First-principles data

| Compound | Symmetry | Theory | Drude plasma energy ħΩ_p [eV] | Fermi velocity v$_{F}$ (rms) [×10⁵ m/s] | ρ$_{0λ}$ product [×10⁻¹⁶ Ω m²] | Plasma frequency along the direction where it is lowest [eV] | Highest plasma frequency ω$_{p}$ in any direction [eV] | Resistivity–mean free path product along the best axis [×10⁻¹⁶ Ω m²] |
|---|---|---|---|---|---|---|---|---|
| Ge2 Ni3 Sr1 | C2/m | DFT (r2SCAN) | 3.32 | 3.24 | 15.8 | 2.26 | 3.93 | 12.0 |
| Ba1 Cu2 Si3 | Cmcm | DFT (r2SCAN) | 3.63 | 5.20 | 21.3 | 2.82 | 4.07 | 16.6 |